Computed values

Calculations on silver cadmium indium sulfide (AgCd₂InS₄) [Cm] with r2SCAN+rVV10 yield a volume of the unit cell (Z = 2) of 394.4 Å³.
Calculations on zirconium niobium nitride (ZrNbN₂) [P-6m2] with GGA-PBEsol yield a unit-cell volume (4 atoms) of 52.03 Å³.
Calculations on AgAsSeS [R3m] with PET-OMAD-S (machine-learned potential) yield a cell volume V (hexagonal axes, 12 atoms) of 232.3 Å³ and a volume per atom of 19.36 Å³.
With r2SCAN+D3(BJ)+SOC, we obtain for Sn2PtS6 [C2/m] a volume of the conventional unit cell (18 atoms) of 389.7 Å³.